Cd₂HgS₃ (space group I-4m2); DFT-PBE; volume of the conventional unit cell 310.5 Å³; number of atoms in the cell 12; volume per atom 25.87 Å³
V8Co (space group I4/mmm); DFT (r2SCAN); volume of the conventional unit cell (Z = 2) 231.3 Å³
LuScPd (space group I4₁/amd); DFT (r2SCAN); volume of the conventional unit cell (48 atoms) 1021 Å³
ScBr3 (space group C2/c); r2SCAN+rVV10; volume of the conventional unit cell (16 atoms) 472.8 Å³